DFT results

BaLa2O4 (No. 227)
functional: a learned potential, quasi-harmonic to first order, at constant pressure, on a structure that the potential relaxed and DFT didn't
heat capacity at constant pressure at 300 K by a learned potential: 154.0 J/(mol K)